First-principles data

SrB2O4 (space group Pbcn, No. 60) was studied in DFT-HSE06, where its calculated minimum direct band gap equals 6.94 eV and its calculated band gap including spin-orbit coupling equals 6.84 eV.

Within DFT-HSE06, stannite Cu2HgSiTe4 (space group I-42m) is found to have a calculated minimum direct band gap of 0.88 eV, a calculated band gap including spin-orbit coupling of 0.62 eV and a calculated smallest same-k valence-to-conduction gap with SOC of 0.66 eV.

the barium technetium fluoride BaTc2F11 (space group I4/mcm, No. 140) was studied in DFT-HSE06, where its calculated minimum direct band gap equals 0.64 eV.

Within DFT-HSE06, the rubidium uranium tungsten oxide RbUWO6 (space group Imma, No. 74) is found to have a calculated minimum direct band gap of 2.48 eV.